Simulation summary

1. ordered Sr0.5Ca0.5SiF6 (P2, #3): r²SCAN unit cell volume 188.5 Å³, number of atoms in the cell 16, volume per atom 11.78 Å³